rhombohedral CoPd$_{5}$ (R32, #155) / GGA-PBEsol / magnetic moment 0.64 μB/atom